Calculated properties

crystal	symmetry	theory	result
orthorhombic La₂Cu₂Sn	Cmmm	DFT (r2SCAN)	cell volume (10 atoms) 242.9 Å³
monoclinic ZrMo₂S₈	C2/m	rev-vdW-DF2	cell volume 490.3 Å³; number of formula units Z 2
orthorhombic Lu₁₂Ni₄PdSn	Immm	DFT (r2SCAN)	cell volume 817.9 Å³; number of formula units Z 2
CsCl-type ruthenium aluminide	-	DFT-LDA	cell volume (Z = 1) 25.88 Å³